Calculated properties

Compound & Symmetry & Functional & Remark & Result & lab value \\
\hline
RbPbTbBr6 & P-31c & r2SCAN+rVV10 & 4f levels left out & formation energy relative to the convex hull 35 meV atom⁻¹; theoretical density 4.45 g/cm^3 & - \\
Li2PbO3 & C2/c & DFT-r2SCAN & - & formation energy relative to the convex hull 0.0 meV atom⁻¹; cohesive energy 4.00 eV per atom; theoretical density 6.97 g/cm^3; DFT+SOC formation energy -1.543 eV per atom & - \\
Mg2SnO4 & Pbam & DFT-r2SCAN & - & formation energy relative to the convex hull 43 meV atom⁻¹; cohesive energy 5.05 eV per atom; theoretical density 4.95 g/cm^3; DFT+SOC formation energy -2.464 eV per atom & Mg2SnO4 (Fd-3m): density = 4.74 g/cm³ \\
BaS3 & P2_12_12 & r2SCAN+rVV10 & - & formation energy relative to the convex hull 59 meV atom⁻¹; cohesive energy 4.13 eV per atom; theoretical density 3.66 g/cm^3 & BaS3 (P-421m): density = 3.94 g/cm³ (single crystal, X-ray density, X-ray diffraction) \\